formula	space group	system	functional	remark	result
h-BN	-	H_{i}–H_{i}	HSE06	H_i–H_i(+2) is lower with its parts further apart; shallow levels aren't counted	highest stable charge state 2 e
CdTe	-	Va_{Cd}–As_{Te}	HSE06	As_Te–v_Cd(+3) can rearrange into a lower defect; As_Te–v_Cd can rearrange into a lower defect; shallow levels aren't counted	highest stable charge state 3 e
rutile SnO2	-	Ta_{Sn}–N_{O}	HSE06	N_O–Ta_Sn(+6) may not be converged; the host may rearrange around N_O–Ta_Sn(+6); shallow levels aren't counted	highest stable charge state 6 e
A-La2O3	-	Si_{La}–N_{O}	HSE06	N_O–Si_La(+6) may not be converged; shallow levels aren't counted	highest stable charge state 6 e
ZnSe	-	Va_{Zn}–Al_{Zn}	HSE06	the host may rearrange around Al_Zn–v_Zn(+1); shallow levels aren't counted	highest stable charge state 1 e
HfZrO4	#7	W_{Hf}–Al_{Zr}, an ordered alloy	HSE06	shallow levels aren't counted	highest stable charge state 2 e
GaAs	-	Ga_{As}–Ga_{As}	HSE06	shallow levels aren't counted	highest stable charge state 2 e; most negative stable charge state -2 e
wurtzite BeO	P63mc	Li on Be's site next to a vacancy of Be	HSE06	Li_Be–v_Be(+2) can rearrange into a lower defect; the host may rearrange around Li_Be–v_Be(+2); Li_Be–v_Be can rearrange into a lower defect; shallow levels aren't counted	highest stable charge state 2 e
InGaZnO4	#10	Zn_{Ga}–Si_{Ga}, an ordered alloy	HSE06	shallow levels aren't counted	highest stable charge state 1 e; most negative stable charge state 0 e
GaN	-	In_{Ga}–F_{N}	HSE06	shallow levels aren't counted	highest stable charge state 2 e; most negative stable charge state 0 e